Computed values

* hexagonal Ca-Ga compound CaGa3 (space group No. 194): r2SCAN convex hull distance ΔE_hull 110 meV atom⁻¹, cohesive energy 3.03 eV atom⁻¹, Fermi-level density of states 0.51 per eV per atom, bare Sommerfeld coefficient 4.84 mJ/(mol K²), density 5.02 g cm⁻³
* tetragonal Hf-Ni compound Hf9Ni11 (space group No. 87): r2SCAN convex hull distance ΔE_hull 76 meV atom⁻¹, cohesive energy 5.85 eV atom⁻¹, Fermi-level density of states 0.50 per eV per atom, bare Sommerfeld coefficient 23.4 mJ/(mol K²), density 12.17 g cm⁻³, energy of formation including the spin-orbit interaction -0.434 eV atom⁻¹